First-principles data

tetragonal tungsten trioxide (WO3) (space group P4/nmm, #129) by r²SCAN → ΔE_hull 10 meV/atom, atomisation energy per atom 6.43 eV atom⁻¹, mass density 6.90 g cm⁻³, spin-orbit-corrected formation energy per atom -2.288 eV atom⁻¹; vs observed: WO3 (P21/c): cohesive energy 2439.8 kJ/mol, or 6.3217 eV per atom (standard enthalpy of atomisation at 298 K), density 7.16 g/cm³ (crystalline, approximate); WO3 (monoclinic, P21/c): formation enthalpy -842.7 kJ/mol (298 K)
glassy B6Co65Fe14Zr15 by r²SCAN (remark: a learned potential made the glass; this method failed its lab check) → lattice thermal conductivity κL at 300 K 0.80 W m-1 K-1
amorphous Ag24Se76 by r2SCAN+rVV10 (remark: a learned potential made the glass) → specific heat capacity in the harmonic approximation at 100 K 0.224 kJ/(kg K), specific heat capacity in the harmonic approximation at 150 K 0.255 kJ/(kg K), specific heat capacity in the harmonic approximation at 200 K 0.269 kJ/(kg K), specific heat capacity in the harmonic approximation at 250 K 0.276 kJ/(kg K), specific heat capacity in the harmonic approximation at 300 K 0.280 kJ/(kg K), specific heat capacity in the harmonic approximation at 400 K 0.285 kJ/(kg K)
Sb2Te3 (space group P-3m1), at 300 K by r2SCAN+rVV10 → third- to second-order force ratio F3/F2 in percent at classical thermal displacements 21, four-phonon percentage of the total scattering rate of heat-carrying phonons 8, tunnelling contribution as a percentage of thermal conductivity 9
Ge3Se4 (space group C2/m), (010) surface, 3.7 Å film by PBEsol → work function φ 4.8 eV
monoclinic Br2I4K2U (space group C2/m, #12) by r2SCAN+U → E(VB) − E(VB−1) in the spin channel of the valence-band maximum 0.04 eV
triclinic ordered GeSe0.75S0.25 (space group P-1, #2), Se interstitial, in the growth that favours it most by r2SCAN+rVV10 with HSE06 band edges (remark: further charges may be stable) → formation energy at the VBM for charge state +4 2.30 eV, formation energy at the VBM for charge state +3 1.97 eV, formation energy at the VBM for charge state +2 1.65 eV, formation energy at the VBM for charge state +1 2.03 eV, formation energy at the VBM for charge state -2 3.75 eV
CaF2 (space group Fm-3m), interstitial F next to interstitial F by r²SCAN → binding energy Eb ((F_i–F_i)^0 from F_i^0 + F_i^0, positive means attraction) 0.13 eV, binding energy Eb ((F_i–F_i)^1- from F_i^1- + F_i^0, positive means attraction) 0.10 eV, binding energy Eb ((F_i–F_i)^2- from F_i^1- + F_i^1-, positive means attraction) -0.22 eV
orthorhombic C3Ta2Zr (space group Immm, #71) by PBEsol+DMFT at 600 K with a fixed double counting, paramagnetic → DMFT gap in the paramagnetic phase 0.0 eV, DMFT mass enhancement 1/Z 1.03, Sommerfeld coefficient γ per formula unit from DMFT 4.2 mJ/(mol K²), equal-time local moment from DMFT 1.615 μ_B, DMFT local moment m_loc on long timescales 0.03 μ_B
trigonal Ag2CrF9K3 (space group P-3m1, #164) by r2SCAN+U → volume per atom 16 Å³/atom
rhombohedral AlSbTeZn (space group R3m, #160) by r²SCAN (remark: signs depend on the cell's orientation) → SHG coefficient d33 71.5 pm/V, SHG coefficient d22 -46.5 pm/V, SHG coefficient d31 -36.9 pm/V
Sc2Pt3Si2 (space group Pbam), holes by HSE06 + SOC → Seebeck coefficient at 600 K and a carrier concentration of 1e+18 cm⁻³ 22 μV/K, Seebeck coefficient at 600 K and a carrier concentration of 1e+19 cm⁻³ 22 μV/K, Seebeck coefficient at 600 K and a carrier concentration of 1e+20 cm⁻³ 23 μV/K, Seebeck coefficient at 600 K and a carrier concentration of 1e+21 cm⁻³ 21 μV/K
orthorhombic MoPt2Rh (space group Pmm2, #25) by r²SCAN → abs. cross section per particle volume (small sphere in water, 400–700 nm) 6.6 μm²/μm³, abs. cross section per particle volume (small sphere in water, 700–1350 nm) 2.5 μm²/μm³
cubic zinc selenide, Mn dopant on a Zn site, 1 in 16 by r²SCAN → net μ_spin per cell 5 μ_B, largest local spin magnetic moment μ_spin 4.412 μ_B
monoclinic Br6CsI3Rb2 (space group C2/m, #12) by HSE06 → electron band mass 0.78 mₑ
NaLa2OsO6 (space group P21/c) by r²SCAN → magnetic moment per atom 0.0 μ_B/atom